{"formula": "FePd4", "sg": "I4/m, no. 87", "xc": "DFT (r2SCAN)", "elastic tensor component C11 [GPa]": 242, "elastic tensor component C12 [GPa]": 142, "elastic tensor component C13 [GPa]": 168, "elastic tensor component C33 [GPa]": 219, "elastic tensor component C44 [GPa]": 84.8, "elastic tensor component C66 [GPa]": 65.8}
{"formula": "Nb2Ir2InSb", "sg": "I-42d", "xc": "r2SCAN + spin-orbit coupling", "remark": "The undoped crystal's own electrons and holes change the coefficient by 10 μV/K or more up to 10¹⁸ per cm³ at 600 K and up to 10¹⁹ at 900 K, and the second set's often at heavier doping and lower temperature too. Those values, of which some even have their sign reversed, hang on the gap, and on giving electrons and holes the same relaxation time. HSE06 gives these bands a gap of 1.00 eV", "ni(300 K) [cm⁻³]": 1.9e+14, "ni(600 K) [cm⁻³]": 1.8e+17, "ni(900 K) [cm⁻³]": 2.8e+18}
{"formula": "Al3Co2Fe", "sg": "P4/mmm, no. 123", "xc": "DFT (r2SCAN)", "Fe-site Vzz [×10²¹ V/m²]": -4.04, "EFG asymmetry (Fe)": 0.00, "Co-site Vzz [×10²¹ V/m²]": 2.21, "EFG asymmetry (Co)": 0.00, "magnitude of CQ(Co) [MHz]": 22.4, "highest NQR transition frequency for Co [MHz]": 4.80}
{"formula": "ordered ScTe0.5Se0.5", "sg": "R-3m, no. 166", "xc": "DFT (r2SCAN)", "⟨V_Bader⟩(Sc) [Å3]": 12.1, "⟨V_Bader⟩(Te) [Å3]": 37.4, "⟨V_Bader⟩(Se) [Å3]": 29.8}
{"formula": "C19H13BrO", "sg": "P-1", "xc": "r2SCAN+rVV10", "convex hull distance ΔE_hull [meV per atom]": 197, "E_coh per atom [eV per atom]": 5.35, "mass density [g/cm³]": 1.63}
{"formula": "ilmenite-type ZnGeO3", "sg": "R-3", "case": "Al on Zn's site, in the growth that favours it most", "xc": "r2SCAN with HSE06 band edges", "energy of defect formation with the Fermi level at the gap centre [eV]": -0.43}
{"formula": "Cs2HoS4Tb", "sg": "P-3m1, no. 164", "xc": "r2SCAN+rVV10", "remark": "4f levels left out", "convex hull distance ΔE_hull [meV per atom]": 0.0, "mass density [g/cm³]": 5.24}
{"formula": "Pd2Ag11Zn7", "sg": "P4/mmm", "xc": "DFT (PBEsol)", "V/N [Å³ per atom]": 15.4}
{"formula": "MgNa6S4", "sg": "P63mc, no. 186", "case": "interstitial sodium, at the allowed chemical potentials that minimize its formation energy", "xc": "r2SCAN with HSE06 band edges", "defect formation energy of the +1 charge state for EF at the valence band edge [eV]": -2.29, "defect formation energy of the 0 charge state for EF at the valence band edge [eV]": 1.21}
{"formula": "Pb8O5(AsO4)2", "sg": "C2/m", "xc": "DFT (r2SCAN)", "calculated minimum direct band gap with spin-orbit coupling [eV]": 2.63}
{"formula": "ReO3-type tungsten trioxide", "xc": "HISS+SOC", "minimum optical phonon frequency ω_min at the Γ point (imaginary modes negative) [1/cm]": -294.5}
{"formula": "CoMnSi2", "sg": "P21, no. 4", "xc": "r2SCAN + spin-orbit coupling", "Co orbital moment for magnetization along the b axis [μ_B]": 0.018}
{"formula": "BaN2SrZn", "sg": "I4mm, no. 107", "xc": "r2SCAN shifted to the HSE06 gap", "long-wavelength refractive index": 2.44, "electronic dielectric constant": 5.94, "real part of the complex refractive index at 589 nm": 2.67, "double refraction at long wavelengths": 0.584, "optical birefringence at 589 nm": 0.734, "direct optical absorption onset E_onset at 1 μm⁻¹ [eV]": 1.70}
{"formula": "CdC2O2N2H6I2", "sg": "P-1, no. 2", "case": "electrons in the conduction band", "xc": "HSE06 + spin-orbit coupling", "600 K Seebeck coefficient when doped to 1e+18 carriers per cubic centimeter [μV K⁻¹]": -686, "600 K Seebeck coefficient when doped to 1e+19 carriers per cubic centimeter [μV K⁻¹]": -488, "600 K Seebeck coefficient when doped to 1e+20 carriers per cubic centimeter [μV K⁻¹]": -291, "600 K Seebeck coefficient when doped to 1e+21 carriers per cubic centimeter [μV K⁻¹]": -106}
{"formula": "InPdSc2", "sg": "P4/mmm, no. 123", "xc": "DFT (r2SCAN)", "mean Bader charge on scandium atoms [e]": 1.50, "mean Bader charge on palladium atoms [e]": -1.76, "mean Bader charge on indium atoms [e]": -1.23}
{"formula": "Co2Si2Zr", "sg": "I4/mmm, no. 139", "case": "(100) in-plane biaxial strain of +1.5%", "xc": "MACE-MPA-0 (machine-learned potential)", "V/N [Å³ per atom]": 13.8}
{"formula": "C6H4BO2Cl", "sg": "C2/c, no. 15", "xc": "r2SCAN+rVV10", "elastic tensor component C11 [GPa]": 27.5, "elastic tensor component C12 [GPa]": 2.6, "elastic tensor component C13 [GPa]": 3.0, "elastic tensor component C22 [GPa]": 43.2, "elastic tensor component C23 [GPa]": 3.4, "elastic tensor component C33 [GPa]": 20.5}
{"formula": "Au2Se4SnSr", "sg": "I222, no. 23", "xc": "DFT (r2SCAN)", "powder d_eff [pm/V]": 17.9, "maximum SHG coefficient d for parallel pump and harmonic polarizations [pm/V]": 24.5, "Miller coefficient [pm/V]": 0.064}
{"formula": "CaO4Ti2", "sg": "Cmcm, no. 63", "xc": "DFT (r2SCAN)", "mean Ti spin moment together with the spin it induces in its surroundings [μ_B]": 0.75}
{"formula": "Sc2MgHf", "sg": "R-3m", "xc": "DFT (r2SCAN)", "lightness (L*)": 80, "CIE a*": 2, "CIE b*": -1, "C*": 2}
{"formula": "Ca2PtAl3", "sg": "R-3m", "xc": "DFT (r2SCAN)", "real part of the dielectric constant at a wavelength of 633 nm": -11, "optical dielectric constant (imaginary part, 633 nm)": 15}
{"formula": "CdO6Pb2Te", "sg": "Fm-3m, no. 225", "xc": "MACE-MPA-0 (machine-learned potential)", "minimum optical phonon frequency ω_min at the Γ point (imaginary modes negative) [1/cm]": -189.4}
{"formula": "SrAgZn", "sg": "P-6m2", "xc": "DFT (r2SCAN)", "Zn-site Vzz [×10²¹ V/m²]": 5.71, "EFG asymmetry (Zn)": 0.00, "magnitude of CQ(Zn) [MHz]": 16.8, "highest NQR transition frequency for Zn [MHz]": 5.05}
{"formula": "Ag6Al6La", "sg": "Immm, no. 71", "xc": "DFT (r2SCAN)", "elastic tensor component C44 [GPa]": 33.4, "elastic tensor component C55 [GPa]": 40.2, "elastic tensor component C66 [GPa]": 40.7}
{"formula": "Zr2RuPtSb2", "sg": "I-42d", "xc": "DFT (r2SCAN)", "frequency ω of the strongest infrared-active mode [1/cm]": 219, "IR intensity of the most intense mode [km/mol]": 592, "sum of infrared (IR) band intensities [km/mol]": 2262, "highest LO frequency of the IR-active modes [1/cm]": 252}
{"formula": "cubic indium oxide", "case": "magnesium-magnesium pair (Mg_In–Mg_In)", "xc": "PBE0", "ε(0/−2) − Ev [eV]": 2.05}
{"formula": "As4BeSi2Zn(001) surface", "sg": "I-4, no. 82", "case": "terminated by half a layer of ZnSi, with 2 As beneath, from the bulk band edges", "xc": "DFT (r2SCAN)", "surface ionization energy [eV]": 4.71}
{"formula": "Ca2PtSnO6", "sg": "P21/c", "case": "La on Ca's site", "xc": "r2SCAN with HSE06 band edges", "remark": "further charges may be stable", "unpaired electron number in the q = +1 state": 0.00, "unpaired electron number in the q = 0 state": 1}
{"formula": "CaPd2Pt3", "sg": "P6/mmm, no. 191", "xc": "DFT (r2SCAN)", "reflectance at 450 nm [%]": 63, "reflectance at 550 nm [%]": 64, "reflectance at 633 nm [%]": 66, "reflectance at 650 nm [%]": 66}
{"formula": "AuNiV6", "sg": "Pm-3, no. 200", "xc": "DFT (r2SCAN)", "bulk modulus B0 [GPa]": 176}
{"formula": "Ba2TiO4", "sg": "P21/c", "case": "Ba vacancy, site 4e at 0.31 0.16 0.07", "xc": "r2SCAN with HSE06 band edges", "remark": "further charges may be stable", "0–0 transition energy for electron capture starting from charge state -1 [eV]": 4.34, "Franck–Condon shift for electron capture at charge -1 [eV]": 1.22, "mean energy of the phonons coupled to electron capture by a center of charge -1 [meV]": 60, "S (Huang–Rhys, lower bound) for e⁻ capture at q = -1": 20.3, "classical barrier for electron capture by multiphonon emission at a center of charge -1 [eV]": 2.00, "PL peak position for radiative electron capture by the -1 charge state [eV]": 3.12}
{"formula": "Eu2NiO4", "sg": "I4/mmm, no. 139", "xc": "r2SCAN+U", "magnetisation μ0M [T]": 1.51, "degree of spin polarisation at the Fermi energy [%]": 85}